r2SCAN gives RuRh₃Sr₈O₁₆ in I4̄, #82 a current spin polarization of -89 %.